C10H4Cl2N4S4 in P2_1/c
functional: r²SCAN+rVV10
effective hole mass parallel to b: 1.7 m_0
effective mass of holes at 5° to the a-axis: 6.6 m_0
hole mass 5° off the ab-plane normal: 16 m_0

Na2Si2O5 in P21/c
functional: r2SCAN
mh at 5° to [001]: 6.8 m_0
effective hole mass parallel to b: 9.1 m_0
effective mass of holes at 5° to the bc-plane normal: 48 m_0

CrMnYO5 in P2_1/c
functional: r²SCAN+U
hole eff. mass (18° from [101]): 2.6 m_0
effective hole mass parallel to b: 2.8 m_0
hole eff. mass (4° from [10−1]): 2.8 m_0

C10H8O2 in P-1
functional: r²SCAN+rVV10
effective mass of holes at 8° to the a-axis: 6.2 m_0
hole eff. mass (13° from [1−1−1]): 10 m_0
hole mass 20° off the ab-plane normal: 13 m_0